Simulation summary

crystal; symmetry; method; BSE-calculated cross-section σ at the first peak of the fluorine K-edge NEXAFS spectrum [Mb]
NOF3; R3m; the Bethe-Salpeter equation for an X-ray absorption spectrum (on r²SCAN's bands); 4.41
orthorhombic NO₂F; Cmc2₁, #36; the Bethe-Salpeter equation for an X-ray absorption spectrum (on r²SCAN's bands); 3.81